{"compound": "BaBiS3", "space_group": "P-1", "method": "MACE-MPA-0 (machine-learned potential)", "cell volume (Z = 2) [Å³]": 300.5}
{"compound": "rutile-type zirconium oxide", "space_group": "P4₂/mnm, No. 136", "method": "rigid-ion Morse (force field)", "conventional cell volume (6 atoms) [Å³]": 76.76}
{"compound": "RbNa₂P", "space_group": "Pmmn, No. 59", "method": "PBEsol+D3(BJ)", "unit-cell volume (Z = 2) [Å³]": 217.3}
{"compound": "H₄SnNCl₃", "space_group": "R3, No. 146", "method": "LAK", "unit cell volume (hexagonal axes, 27 atoms) [Å³]": 543.2}
{"compound": "MoCr₂CoB₃", "space_group": "Cmcm, No. 63", "method": "DFT-PBE", "cell volume [Å³]": 259.0, "number of atoms in the cell": 28, "volume per atom [Å³]": 9.250}
{"compound": "Ti₄WC₄", "space_group": "I4/m, No. 87", "method": "PET-OMat-S (machine-learned potential)", "unit cell volume [Å³]": 201.9, "number of atoms in the cell": 18}
{"compound": "palladium ditelluride", "space_group": "P3̄m1, No. 164", "method": "DFT-r2SCAN", "conventional cell volume [Å³]": 75.18, "number of atoms in the cell": 3, "volume per atom [Å³]": 25.06}
{"compound": "SnO2", "space_group": "P3221", "method": "SevenNet-0 (machine-learned potential)", "unit cell volume [Å³]": 159.1, "number of formula units Z": 3}